DFT results

We ran r²SCAN+rVV10 on TiNiB₆N₆F₆ (P3̄) and found that its unit cell volume (160 atoms) is 1614 Å³ and its volume per atom is 10.09 Å³.